[DFT-r2SCAN] rhombohedral AlInZn3O6 in R3m, T = 600 K: cubic anharmonic force as a percentage of the harmonic force at classical thermal displacements = 25, four-phonon share of heat-carrying phonon scattering in per cent = 14, Wigner coherence term as a percentage of total κ_L = 4
[r2SCAN+rVV10] orthorhombic HoCsSiS4 in P2_12_12_1, T = 600 K: cubic anharmonic force as a percentage of the harmonic force at classical thermal displacements = 24, four-phonon share of heat-carrying phonon scattering in per cent = 17, Wigner coherence term as a percentage of total κ_L = 26
[DFT-r2SCAN] B19 AuTi, T = 300 K: cubic anharmonic force as a percentage of the harmonic force at classical thermal displacements = 19, four-phonon share of heat-carrying phonon scattering in per cent = 12, Wigner coherence term as a percentage of total κ_L = 1
[DFT-r2SCAN] BeCdSi2As4 in I-4, at 300 K: cubic anharmonic force as a percentage of the harmonic force at classical thermal displacements = 16, four-phonon share of heat-carrying phonon scattering in per cent = 9, Wigner coherence term as a percentage of total κ_L = 0.00
[DFT-r2SCAN] YS2 in C2/m, at 300 K: cubic anharmonic force as a percentage of the harmonic force at classical thermal displacements = 18, four-phonon share of heat-carrying phonon scattering in per cent = 4, Wigner coherence term as a percentage of total κ_L = 2
[DFT-r2SCAN] orthorhombic WNd2O6 in P2_12_12_1, T = 600 K: cubic anharmonic force as a percentage of the harmonic force at classical thermal displacements = 21, four-phonon share of heat-carrying phonon scattering in per cent = 8, Wigner coherence term as a percentage of total κ_L = 33
[r2SCAN+U] FeInTeO6 in P42nm, at 600 K: cubic anharmonic force as a percentage of the harmonic force at classical thermal displacements = 19, four-phonon share of heat-carrying phonon scattering in per cent = 7, Wigner coherence term as a percentage of total κ_L = 9
[DFT-r2SCAN] orthorhombic Er2SiO4S in Cmce, T = 300 K: cubic anharmonic force as a percentage of the harmonic force at classical thermal displacements = 13, four-phonon share of heat-carrying phonon scattering in per cent = 5, Wigner coherence term as a percentage of total κ_L = 12
[DFT-r2SCAN] rhombohedral ScRbO2 in R-3m, T = 600 K: cubic anharmonic force as a percentage of the harmonic force at classical thermal displacements = 22, four-phonon share of heat-carrying phonon scattering in per cent = 17, Wigner coherence term as a percentage of total κ_L = 8
[DFT-r2SCAN] tetragonal AlLaSrO4 in I4mm, T = 600 K: cubic anharmonic force as a percentage of the harmonic force at classical thermal displacements = 15, four-phonon share of heat-carrying phonon scattering in per cent = 12, Wigner coherence term as a percentage of total κ_L = 12
[r2SCAN+rVV10] orthorhombic NbAg3Te2S2 in Cmm2, T = 300 K: cubic anharmonic force as a percentage of the harmonic force at classical thermal displacements = 21, four-phonon share of heat-carrying phonon scattering in per cent = 25, Wigner coherence term as a percentage of total κ_L = 2
[r2SCAN+U] monoclinic WCrO3 in P2_1/c, T = 600 K: cubic anharmonic force as a percentage of the harmonic force at classical thermal displacements = 23, four-phonon share of heat-carrying phonon scattering in per cent = 8, Wigner coherence term as a percentage of total κ_L = 8